Computed values

| Crystal | Space group | Functional | Calculated band gap Eg [eV] |
|---|---|---|---|
| GaHgTe2 | I4/mcm | optB86b-vdW | 0.00 |
| RhBr3 | C2/m | evGW0@r2SCAN | 2.72 |